Sr3Cr2Ge2 (No. 57) by GGA-PBE → unit-cell volume 777.8 Å³, number of atoms in the cell 28, volume per atom 27.78 Å³
Y3Te4 (No. 166) by r2SCAN+rVV10 → unit-cell volume (hexagonal axes, Z = 3) 688.0 Å³
gallium sesquisulfide (Ga2S3) (No. 8) by r2SCAN+rVV10 → unit-cell volume 468.4 Å³, number of formula units Z 4
ZnCd3TeSe2S (No. 8) by GGA-PBEsol → unit-cell volume 434.8 Å³, number of atoms in the cell 16
CrIrTe (No. 63) by HSE06+D3(BJ) → unit-cell volume 220.3 Å³, number of formula units Z 4, volume per atom 18.36 Å³
Ir8CuAg (No. 83) by GGA-PBEsol → unit-cell volume (Z = 1) 140.2 Å³
Ba3AsO (No. 221) by MACE-MPA-0 (machine-learned potential) → unit-cell volume (5 atoms) 157.2 Å³, volume per atom 31.44 Å³
SnSiGe2 (P-4m2) by r2SCAN meta-GGA → unit-cell volume 99.00 Å³, number of formula units Z 1
B1 neptunium monosulfide by GGA-PBEsol → unit-cell volume (8 atoms) 157.0 Å³
Ti4BO (No. 10) by HSE06 hybrid DFT → unit-cell volume 77.37 Å³, number of atoms in the cell 6
Ag2ZnBr4 (No. 82) by SevenNet-l3i5 (machine-learned potential) → unit-cell volume 446.6 Å³, number of formula units Z 2
SbSiSe3 (No. 162) by HSE06+D3 → unit-cell volume 248.5 Å³, number of formula units Z 2
ScAgTe2 (No. 113) by r2SCAN+D3(BJ)-ATM → unit-cell volume (8 atoms) 211.4 Å³
Sb2O5 (C2/c) by HSE06 hybrid DFT → unit-cell volume (28 atoms) 321.4 Å³
sodium dihydrogen phosphide (NaPH2) (No. 11) by r2SCAN+rVV10 → unit-cell volume (Z = 2) 119.4 Å³
Ti4Si2CN (No. 164) by HISS → unit-cell volume (8 atoms) 97.60 Å³, volume per atom 12.20 Å³
ZrNbZn6 (No. 225) by r2SCAN meta-GGA → unit-cell volume 498.2 Å³, number of formula units Z 4, volume per atom 15.57 Å³
Rb4Au2O (No. 12) by SevenNet-l3i5 (machine-learned potential) → unit-cell volume (14 atoms) 497.0 Å³
AgCuN (Cmce) by PET-OMAD-S (machine-learned potential) (remark: doubtful: it relaxed to a cell whose proportions differ from the given one's by over 8%) → unit-cell volume (24 atoms) 296.6 Å³
Zr2NbTe6 (No. 12) by r2SCAN+D3(BJ) → unit-cell volume (Z = 2) 542.3 Å³
hexagonal CoNiP by r2SCAN meta-GGA → unit-cell volume 94.86 Å³, number of atoms in the cell 9, volume per atom 10.54 Å³
Sc2PdAu (No. 225) by r2SCAN meta-GGA → unit-cell volume (16 atoms) 298.1 Å³
Heusler Co2MnSi (Fm-3m) by revPBE+D3 → unit-cell volume 171.2 Å³, number of formula units Z 4
molybdic oxide (MoO3) (No. 129) by GGA-PBE → unit-cell volume 118.0 Å³, number of atoms in the cell 8, volume per atom 14.75 Å³
Al5PAs2Sb2 (No. 44) by PET-OMat-S (machine-learned potential) → unit-cell volume (20 atoms) 508.0 Å³
NaLi3TeO5 (No. 2) by r2SCAN meta-GGA → unit-cell volume 199.0 Å³, number of atoms in the cell 20
BaNiPdSn2 (I-4m2) by r2SCAN meta-GGA → unit-cell volume (10 atoms) 244.6 Å³
WAu (No. 221) by GGA-PBEsol → unit-cell volume 32.81 Å³, number of formula units Z 1
ZrTi2SnS8 (No. 10) by r2SCAN+D3(BJ) → unit-cell volume (12 atoms) 253.4 Å³
Ru3Si (No. 123) by DFT-LDA → unit-cell volume 50.53 Å³, number of atoms in the cell 4
V8N (No. 136) by r2SCAN+rVV10 → unit-cell volume (Z = 2) 221.3 Å³
Sr3Fe2O5 (No. 65) by r2SCAN meta-GGA → unit-cell volume 282.7 Å³, number of formula units Z 2, volume per atom 14.14 Å³